DFT results

r²SCAN run on MgAgP [F-43m, cubic] finished: net spin moment = 0.00 Bohr magnetons per atom
r²SCAN run on Ta5Pd2H5 [I4mm, tetragonal] finished: net spin moment = 0.00 Bohr magnetons per atom
r2SCAN+rVV10 run on Co3(AsO4)2 [R-3m, rhombohedral] finished: net spin moment = 0.00 Bohr magnetons per atom
GGA-PBE run on Rb2NaIO5 [I4mm, tetragonal] finished: net spin moment = 0.00 Bohr magnetons per atom
r2SCAN+rVV10 run on Be(N3)Cl [P-6, hexagonal] finished: net spin moment = 0.00 Bohr magnetons per atom
r2SCAN+rVV10 run on MnFe3Ge2 [P-3m1] finished: net spin moment = 1.51 Bohr magnetons per atom
r²SCAN run on Sr3NiC6 [P63/m, hexagonal] finished: net spin moment = 0.00 Bohr magnetons per atom
r²SCAN run on Ba3In2N4 [Pnna, orthorhombic] finished: net spin moment = 0.00 Bohr magnetons per atom
r2SCAN+U run on NiFe4Ti3O12 [P1, triclinic] (remark: the magnetic order is undecided) finished: net spin moment = 0.80 Bohr magnetons per atom
r²SCAN run on Ta3Mo2Rh3Si4 [Pm, monoclinic] finished: net spin moment = 0.00 Bohr magnetons per atom
r²SCAN run on Na2PdTeSe [Cmc21] finished: net spin moment = 0.00 Bohr magnetons per atom
r²SCAN run on Ba2MgSi2 [Cmcm] finished: net spin moment = 0.00 Bohr magnetons per atom
r2SCAN+rVV10 run on antiperovskite La3AlN [Pm-3m, cubic] finished: net spin moment = 0.00 Bohr magnetons per atom
r2SCAN+rVV10 run on BaIn2Sb2 [P63/mmc, hexagonal] finished: net spin moment = 0.00 Bohr magnetons per atom
r²SCAN run on BaSi3 [I4/mmm, tetragonal] finished: net spin moment = 0.00 Bohr magnetons per atom
r2SCAN+rVV10 run on KAuI3 [C2/m, monoclinic] finished: net spin moment = 0.00 Bohr magnetons per atom
r2SCAN+rVV10 run on HgCrO4 [Cmcm, orthorhombic] finished: net spin moment = 0.00 Bohr magnetons per atom
GGA-PBE run on Ru2BeSi [Fm-3m, cubic] finished: net spin moment = 0.00 Bohr magnetons per atom
GGA-PBEsol run on Ti2Au [I4/mmm, tetragonal] finished: net spin moment = 0.00 Bohr magnetons per atom
r2SCAN+rVV10 run on KSeO2F [P21/m, monoclinic] finished: net spin moment = 0.00 Bohr magnetons per atom
r²SCAN run on CaPdF6 [R-3, rhombohedral] finished: net spin moment = 0.00 Bohr magnetons per atom
r²SCAN run on Cs4Mo3Re2O18 [C2/c, monoclinic] finished: net spin moment = 0.00 Bohr magnetons per atom
r2SCAN+U run on SnVF6 [R-3] (remark: the magnetic order is undecided) finished: net spin moment = 0.38 Bohr magnetons per atom
GGA-PBEsol run on Ni5PdGaTe2 [I4mm, tetragonal] finished: net spin moment = 0.00 Bohr magnetons per atom
r2SCAN+rVV10 run on SrAs [P63/mmc, hexagonal] finished: net spin moment = 0.00 Bohr magnetons per atom
r²SCAN run on FeNi4P [Cmcm] finished: net spin moment = 0.63 Bohr magnetons per atom
r²SCAN run on Li2Ni5CdSn2 [R3m, rhombohedral] finished: net spin moment = 0.00 Bohr magnetons per atom
r2SCAN+rVV10 run on BaLaSb [I4/mmm, tetragonal] (remark: the magnetic order is undecided) finished: net spin moment = 0.26 Bohr magnetons per atom
r2SCAN+D4 run on NbNI [P4/nmm, tetragonal] finished: net spin moment = 0.00 Bohr magnetons per atom
r²SCAN run on CuOsO4 [P2/c, monoclinic] finished: net spin moment = 0.16 Bohr magnetons per atom
GGA-PBE run on CsPt2P2 [I4/mmm, tetragonal] finished: net spin moment = 0.00 Bohr magnetons per atom
GGA-PBE run on CsIr2O6 [Fd-3m] finished: net spin moment = 0.10 Bohr magnetons per atom